Simulation summary

| Crystal | Space group | System | Functional | Remark | Result | experimental value |
|---|---|---|---|---|---|---|
| intermetallic Sr3IrZn2 | Pnma, orthorhombic | - | r²SCAN | - | Fermi-level density of states g(EF) in the presence of SOC 0.62 per eV per atom | - |
| intermetallic TaCo3 | R-3m, rhombohedral | - | r²SCAN+SOC | - | spin magnetisation 0.46 T | - |
| intermetallic Hf3Zr2In | Cmmm, orthorhombic | - | r²SCAN | - | elastic modulus c11 138 GPa; elastic modulus c12 88.3 GPa; elastic modulus c13 79.8 GPa; elastic modulus c22 140 GPa; elastic modulus c23 88.0 GPa; elastic modulus c33 131 GPa | - |
| yttrium scandium nickel silicide YScNi2Si4 | Amm2, orthorhombic | - | r²SCAN | - | ε′(633 nm) 5.9; dielectric loss factor ε″ at 633 nm wavelength 17 | - |
| intermetallic Hf3NiAu2Al3 | P-62m, hexagonal | - | r²SCAN | - | ⟨V_Bader⟩(Hf) 14.3 Å³; ⟨V_Bader⟩(Ni) 25.1 Å³; ⟨V_Bader⟩(Au) 29.6 Å³; ⟨V_Bader⟩(Al) 9.4 Å³ | - |
| palladium beryllium boride Pd2BeB | Amm2, orthorhombic | - | r²SCAN with the coupling to phonons | - | r2SCAN Sommerfeld coefficient 3.70 mJ/(mol K²) | - |
| scandium platinum silicide ScPt2Si2 | P4/nmm, tetragonal | - | r²SCAN | - | ρλ figure of merit along the worst transport axis 16.3 ×10⁻¹⁶ Ω m² | - |
| WMoO6 | P3 | - | r²SCAN | - | volume 14.9 Å³/atom | - |
| zircon-type ZrSiO4 | - | - | r²SCAN | - | density 4.63 g/cm3; energy relative to competing phases -40 meV atom⁻¹; atomization energy per atom 7.04 eV per atom | density 4.68 g/cm³ (zircon (high)) |
| C8H6ClN3O2S4 | P-1, triclinic | - | r²SCAN+rVV10 | - | ⟨V_Bader⟩(C) 9.0 Å³; ⟨V_Bader⟩(H) 6.3 Å³; ⟨V_Bader⟩(O) 17.0 Å³; ⟨V_Bader⟩(N) 17.8 Å³; ⟨V_Bader⟩(S) 21.0 Å³; ⟨V_Bader⟩(Cl) 29.5 Å³ | - |
| BaIn2O4 | P21/c | - | BEEF-vdW | - | formation enthalpy -1.91 eV per atom | - |
| PbC12N4H10Cl2 | P-1, triclinic | - | r²SCAN+rVV10 and r²SCAN | - | electron–LO-phonon coupling constant αe 7.03; Fröhlich coupling constant α for holes 6.68; effective LO phonon energy ħω_LO 18 meV | - |
| RbSb2F7 | P21/c, monoclinic | - | r²SCAN+rVV10 | - | formation enthalpy -2.69 eV per atom | - |
| β-Al0.75In0.25GaO3/β-Ga2O3 on β-AlGaO3(010) | - | - | a dielectric-dependent hybrid+SOC | - | CBO (β-Ga2O3 − β-Al0.75In0.25GaO3) -0.515 eV; calculated bandgap of β-Al0.75In0.25GaO3 5.665 eV; calculated bandgap of β-Ga2O3 5.234 eV | - |
| magnesium zinc hafnium oxide MgZnHfO4 | Imma, orthorhombic | calculated at 300 K | r²SCAN | - | phonon thermal conductivity 12 W/m-K; κ_lat without phonon-isotope scattering 12 W/m-K; lattice thermal conductivity at a grain size of 100 nm 6.0 W/m-K; phonon thermal diffusivity Dph 4.3 mm²/s; constant-volume heat capacity 2.76 MJ/(m³ K); Cv-weighted anharmonic phonon linewidth as % of frequency 2.0 | - |
| yttrium germanide Y2Ge3 | Immm, orthorhombic | - | HSE06 | doubtful: it includes the strain energy of another functional's geometry | formation enthalpy -0.82 eV per atom | - |